Q: What does r²SCAN+rVV10 give for calcium zirconate (010) [Pnma] on a tungsten carbide (10$\bar{1}$0) [P$\bar{6}$m2] substrate (remark: this method missed its lab check)?
A: The electronic permittivity of the film along the normal is 4.23.

Task: estimate the phonons at Γ and the response to a field (r²SCAN+rVV10) result for Ge$_2$SbTe$_2$ (R3m) (temperature: 300, bands: hse06, carriers: electrons, doping: 19).
Answer: static permittivity, as AMSET was given it 76.9 and polar phonon's effective energy 17 meV

Task: estimate the DFT-r2SCAN result for the interface between crystalline TaAlC$_2$ and amorphous hafnium oxide, with 4.5 O/nm² at the interface (remark: a learned potential made the glass; this method failed its lab check).
Answer: effective work function 3.688 eV

Q: What does DFT-r2SCAN give for CaGa2SiN4 (I-42m)?
A: The nearest neighbours (Si–N) is 1.74 Å, the nearest neighbours (Ga–N) is 1.99 Å and the nearest neighbours (Ca–N) is 2.30 Å.

Q: What does DFT-HSE06 give for Li$_2$PtH$_6$ (lithium hexahydridoplatinate(IV)) (Fm$\bar{3}$m)?
A: The computed band gap is 3.90 eV.

Q: What does MS-PBEl give for TiGa$_4$O$_8$ (C2/m) (at a pressure of 4 GPa)?
A: The computed band gap is 3.03 eV.

Task: estimate the DFT-r2SCAN result for TaCu$_2$AgS$_4$ (I$\bar{4}$2m).
Answer: electron mass (in the ab plane) 0.88 m_e and electron mass (along c) 0.32 m_e

Task: estimate the DFT-r2SCAN result for Se in place of Si at the interface of TiSi(101) on Si(001) (1.69×10¹⁴ per cm²) (remark: a nearly equal site gives another shift; an idealized interface; this method failed its lab check).
Answer: electron barrier 0.43 eV and hole barrier 0.35 eV

Q: What does DFT-r2SCAN give for amorphous Mo58Ti16Al14Nb12 (remark: a learned potential made the glass; some cells are partly ordered; this method failed its lab check)?
A: The total thermal conductivity at 300 K is 6.21 W/(m K), the electronic thermal conductivity at 300 K is 5.52 W/(m K) and the vibrational thermal conductivity at 300 K is 0.69 W/(m K).

Task: estimate the DFT-r2SCAN result for In$_4$Pt$_2$Ni (R$\bar{3}$m).
Answer: nearest neighbours (Ni–Pt) 2.54 Å, nearest neighbours (Pt–In) 2.70 Å and nearest neighbours (Ni–In) 2.72 Å

Q: What does DFT-r2SCAN give for Ga$_4$Mg$_2$Sc$_3$ (C2/m)?
A: The permittivity at 633 nm (ε1) is 0.61 and the permittivity at 633 nm (ε2) is 19.

Q: What does r²SCAN with HSE06 band edges give for a N dopant on an O site (N$_{O}$) in Sn$_3$O$_4$ (tritin tetraoxide) (P4$_2$/mbc) (Wyck. 8h, x/a = 0.1, y/b = 0.62, z/c = 0) (remark: further charges may be stable)?
A: The transition level above valence band (0/-1) is 0.69 eV and the transition level below conduction band (0/-1) is 1.67 eV.

Q: What does DFT-r2SCAN give for aluminum arsenide (110) contacted by cobalt aluminide?
A: The interface energy is 1.55 J/m².

Q: What does MACE-MPA-0 (machine-learned potential) give for Ti$_2$PtCoSi$_4$ (Pm) (remark: doubtful: it relaxed to a cell whose proportions differ from the given one's by over 8%)?
A: The formation energy is -0.50 eV per atom.

Task: estimate the DFT-r2SCAN result for Zr$_3$HfMg$_3$ (P6$_3$/m).
Answer: permittivity at 633 nm (ε1) 1.4 and permittivity at 633 nm (ε2) 22

Task: estimate the DFT-r2SCAN result for Ca4PtGe3 (Pmm2).
Answer: volume 24.6 Å³ per atom